At the r²SCAN+rVV10 level, KErS₂(0001) (R3̄m) on an Ag₃PS₄(100) (Pmn2₁) substrate shows a work of separation of 0.796 J/m², a shortest distance across of 2.52 Å and an interface dipole of -3.18 eV.
At the r²SCAN level, orthorhombic Sc₃Sn₅ [#70] shows a wavelength (dip in reflectance) of 420 nm and a reflectance (dip in reflectance) of 52 %.